1. manganese ferrite (F-43m): rigid-ion Morse (force field) volume of the unit cell 604.2 Å³, number of formula units Z 8, volume per atom 10.79 Å³